First-principles data

Pd5AlGe in P4/mmm, (112) surface, ending in 2 Pd over PdAlGe by r2SCAN -> surface energy 1.44 J m-2
Co2CuAl3 in P4/mmm, (101) surface, 5.4 Å film by HSE06 (remark: doubtful: it includes the strain energy of another functional's geometry) -> surface energy 1.72 J m-2
B2F4 (diboron tetrafluoride) in P21/c, (111) surface plane by r²SCAN+rVV10 -> surface energy 0.17 J m-2
ScTaN2(0001) in P63/mmc, top layer a half-occupied layer of Sc, then N by r2SCAN -> surface energy 3.19 J m-2
Al4GeO8(20-1) in C2/m by r2SCAN -> surface energy 1.10 J m-2
MnCu2Zn6(010) in C2/m, 7.6 Å film by PBEsol (remark: not the ground state) -> surface energy 1.41 J m-2
zeta′-Ag2Ga(11-21), another cut by r2SCAN -> surface energy 0.85 J m-2
CdZn2I6(001) in Fdd2 by r²SCAN+rVV10 -> surface energy 0.15 J m-2